Simulation summary

Formula  Space group  Method  Holes' conductivity mass on HSE06's bands [mₑ]
beryllium telluride (BeTe)  No. 186  a thermal average over PBEsol's bands (fitted to HSE06's, with spin-orbit coupling)  0.439